DFT results

- Ta4CoW5 (P4/mmm, #123): PBEsol+DMFT electronic specific heat coefficient C_el/T 42.33 mJ/(mol K²)
- PtNiCu2 (P4mm, #99): PBEsol+DMFT electronic specific heat coefficient C_el/T 13.732 mJ/(mol K²)
- MgNi2Ga (P4/mmm, #123): PBEsol+DMFT electronic specific heat coefficient C_el/T 5.856 mJ/(mol K²)
- Zr2TiCu (P4/mmm, #123): PBEsol+DMFT electronic specific heat coefficient C_el/T 7.732 mJ/(mol K²)
- dinickel nitride (Ni2N) (P4_2/mnm, #136): PBEsol+DMFT electronic specific heat coefficient C_el/T 12.126 mJ/(mol K²)
- Co4Pt (I4/m, #87): PBEsol+DMFT electronic specific heat coefficient C_el/T 83.25 mJ/(mol K²)
- AlCo3 (R-3m, #166): PBEsol+DMFT electronic specific heat coefficient C_el/T 52.48 mJ/(mol K²)
- MnP-type rhodium monoarsenide (RhAs): PBEsol+DMFT electronic specific heat coefficient C_el/T 2.136 mJ/(mol K²)
- V2Pt3S4Se6 (P3m1), +1.5% biaxial strain in the (0001) plane, other dimensions held: PBEsol+DMFT electronic specific heat coefficient C_el/T 134.46 mJ/(mol K²)
- TiZrO (P3m1, #156): PBEsol+DMFT electronic specific heat coefficient C_el/T 2.859 mJ/(mol K²)
- V4CN3 (P2/m, #10), lattice parameters set to Nb4CN3 values: PBEsol+DMFT electronic specific heat coefficient C_el/T 21.440 mJ/(mol K²)
- MgNi2Si2 (Cmcm, #63): PBEsol+DMFT electronic specific heat coefficient C_el/T 4.295 mJ/(mol K²)
- Ti2P (P-62m, #189): PBEsol+DMFT electronic specific heat coefficient C_el/T 7.887 mJ/(mol K²)
- NbFeIrAl (F-43m, #216), (110) face, 8.6 Å thin film: PBEsol+DMFT electronic specific heat coefficient C_el/T 22.116 mJ/(mol K²)
- NbWS4 (Amm2): PBEsol+DMFT electronic specific heat coefficient C_el/T 6.738 mJ/(mol K²)
- Nb2CS2 (R-3m, #166): PBEsol+DMFT electronic specific heat coefficient C_el/T 3.735 mJ/(mol K²)
- BaPd2Sb2 (P4/nmm): PBEsol+DMFT electronic specific heat coefficient C_el/T 6.290 mJ/(mol K²)
- FeCuGa2 (P4/mmm, #123): PBEsol+DMFT electronic specific heat coefficient C_el/T 26.176 mJ/(mol K²)
- Co2ZnAl3 (P4/mmm, #123), (110) face, 4.0 Å thin film: PBEsol+DMFT electronic specific heat coefficient C_el/T 22.860 mJ/(mol K²)
- CuNi3Sn2Sb (Cm, #8), (010) face, 4.0 Å thin film: PBEsol+DMFT electronic specific heat coefficient C_el/T 21.854 mJ/(mol K²)
- CoNi3 (R-3m, #166), biaxial ε_∥ = +0.8%, (0001) plane: PBEsol+DMFT electronic specific heat coefficient C_el/T 73.80 mJ/(mol K²)
- TiAgSn (F-43m), on the lattice of ScAgSn: PBEsol+DMFT electronic specific heat coefficient C_el/T 15.396 mJ/(mol K²)
- Ta4RhFe3 (P4/mmm, #123), +2.25% shear deformation between [100] and [001]: PBEsol+DMFT electronic specific heat coefficient C_el/T 66.952 mJ/(mol K²)
- D022 VAl3 (I4/mmm): PBEsol+DMFT electronic specific heat coefficient C_el/T 3.008 mJ/(mol K²)